First-principles data

Bi2GeO5 (Cmc2_1), ε_biax = +3% in the (001) plane by HSE → computed smallest direct gap 3.836 eV [expt.: Bi2GeO5 (orthorhombic, Cmc21): optical gap 3.35 eV (powder, nanostructure, from absorption edge near 370 nm, nanosheet microflowers, UV-vis diffuse reflectance)]
MnFeO2(OH) (P-1) by r2SCAN+U+rVV10 → maximum magnetic moment on an individual atom 4.13 Bohr magnetons, magnetization 0.00 T, energetic preference for ferromagnetism over the lowest-lying alternative ordering -145 meV per magnetic atom